1. ZrV2Se4Te2 (space group P3m1): PBEsol+DMFT electronic heat capacity coefficient γ 59.058 mJ/(mol K²)